DFT results

Crystal; Space group; Functional; Result
ZnFeSi2O6; C2/c; r2SCAN+U; "isochoric heat capacity CV at T = 50 K 23 J/(mol K); isochoric heat capacity CV at T = 100 K 67 J/(mol K); isochoric heat capacity CV at T = 200 K 130 J/(mol K); isochoric heat capacity CV at T = 298 K 168 J/(mol K); isochoric heat capacity CV at T = 600 K 219 J/(mol K); isochoric heat capacity CV at T = 1000 K 237 J/(mol K)"
monoclinic TiVW4; C2/m; DFT (r2SCAN); "distance to the convex hull 13 meV atom⁻¹; energy of cohesion 6.94 eV atom⁻¹; density of states at the Fermi energy 0.82 per eV per atom; unrenormalised electronic heat capacity coefficient 11.58 mJ/(mol K²); density 14.93 g/cc; E_coh (SOC) 6.68 eV atom⁻¹"
tetragonal CePu2PN5; I4/mcm; DFT (r2SCAN); "distance to the convex hull 0.0 meV atom⁻¹; energy of cohesion 5.66 eV atom⁻¹; density of states at the Fermi energy 0.49 per eV per atom; unrenormalised electronic heat capacity coefficient 10.44 mJ/(mol K²); density 10.4 g/cc; formation energy with SOC -1.451 eV atom⁻¹"
tetragonal La2PdPtGe2N2; P-4m2; PBEsol+DMFT; Sommerfeld coefficient 6.584 mJ/(mol K²)
tetragonal EuMgPb2; P4/mmm; DFT (r2SCAN); "distance to the convex hull 33 meV atom⁻¹; energy of cohesion 2.84 eV atom⁻¹; density of states at the Fermi energy 0.49 per eV per atom; unrenormalised electronic heat capacity coefficient 4.60 mJ/(mol K²); density 8.76 g/cc; formation energy with SOC -0.474 eV atom⁻¹"
tetragonal SrPt4Ge2; P4_2/mnm; DFT (r2SCAN); "distance to the convex hull 23 meV atom⁻¹; energy of cohesion 5.31 eV atom⁻¹; density of states at the Fermi energy 0.41 per eV per atom; unrenormalised electronic heat capacity coefficient 6.72 mJ/(mol K²); density 13.54 g/cc; formation energy with SOC -0.675 eV atom⁻¹"
monoclinic Ni5Ge3; C2/c; DFT (r2SCAN); "S_vib(50 K) 22.4 J/(mol K); S_vib(100 K) 80.0 J/(mol K); S_vib(200 K) 183.2 J/(mol K); S_vib(298 K) 254.4 J/(mol K); S_vib(600 K) 388.8 J/(mol K); S_vib(1000 K) 489.6 J/(mol K)"
CsTmZnSe3; Cmcm; r2SCAN+rVV10; "S_vib(50 K) 42.6 J/(mol K); S_vib(100 K) 106.2 J/(mol K); S_vib(200 K) 195.6 J/(mol K); S_vib(298 K) 252.0 J/(mol K); S_vib(600 K) 354.6 J/(mol K); S_vib(1000 K) 430.8 J/(mol K)"